DFT results

Compound; Symmetry; Functional; Result
Ti₂TaPt₅; Ibam; DFT (r2SCAN); "interband contribution to ε_2 at 0.5 eV 55; interband contribution to ε_2 at 0.75 eV 46; interband contribution to ε_2 at 1 eV 37; interband contribution to ε_2 at 1.25 eV 29; interband contribution to ε_2 at 1.5 eV 25; interband contribution to ε_2 at 2 eV 23"
YNi₂Ge₂; I4/mmm; DFT (r2SCAN); "interband contribution to ε_2 at 0.5 eV 54; interband contribution to ε_2 at 0.75 eV 31; interband contribution to ε_2 at 1 eV 20; interband contribution to ε_2 at 1.25 eV 12; interband contribution to ε_2 at 1.5 eV 11; interband contribution to ε_2 at 2 eV 9.1"
Sc₆Ag₅Au; Cmmm; DFT (r2SCAN); "interband contribution to ε_2 at 0.5 eV 69; interband contribution to ε_2 at 0.75 eV 20; interband contribution to ε_2 at 1 eV 8.2; interband contribution to ε_2 at 1.25 eV 7.6; interband contribution to ε_2 at 1.5 eV 7.3; interband contribution to ε_2 at 2 eV 5.6"
SmTe₃; Cmcm; r2SCAN+rVV10; "interband contribution to ε_2 at 0.5 eV 29; interband contribution to ε_2 at 0.75 eV 31; interband contribution to ε_2 at 1 eV 13; interband contribution to ε_2 at 1.25 eV 6.2; interband contribution to ε_2 at 1.5 eV 3.9; interband contribution to ε_2 at 2 eV 2.3"
Ti5ZnIn4; P4/mmm; DFT (r2SCAN); "interband contribution to ε_2 at 3 eV 11; interband contribution to ε_2 at 5 eV 17"
CaPd₆Ag₅; Immm; DFT (r2SCAN); "interband contribution to ε_2 at 3 eV 11; interband contribution to ε_2 at 5 eV 4.8"
Mg₃Ag₄Ga; R-3m; DFT (r2SCAN); "interband contribution to ε_2 at 3 eV 9.0; interband contribution to ε_2 at 5 eV 2.0"
Ba₂Eu₂Sb₂O; I4/mmm; r2SCAN+rVV10; "interband contribution to ε_2 at 3 eV 6.8; interband contribution to ε_2 at 5 eV 8.1"
Y₆Mg₂₃Si; Fm-3m; DFT (r2SCAN); "interband contribution to ε_2 at 0.5 eV 103; interband contribution to ε_2 at 0.75 eV 85; interband contribution to ε_2 at 1 eV 58; interband contribution to ε_2 at 1.25 eV 41; interband contribution to ε_2 at 1.5 eV 21; interband contribution to ε_2 at 2 eV 22"
Ta₂Ni₂Ru; P4/mbm; DFT (r2SCAN); "interband contribution to ε_2 at 3 eV 25; interband contribution to ε_2 at 5 eV 13"
Ru₃S₈; R-3; DFT (r2SCAN); "interband contribution to ε_2 at 3 eV 15; interband contribution to ε_2 at 5 eV 9.9"
Pt₅Cu; C2/m; DFT (r2SCAN); "interband contribution to ε_2 at 0.5 eV 171; interband contribution to ε_2 at 0.75 eV 117; interband contribution to ε_2 at 1 eV 61; interband contribution to ε_2 at 1.25 eV 37; interband contribution to ε_2 at 1.5 eV 29; interband contribution to ε_2 at 2 eV 19"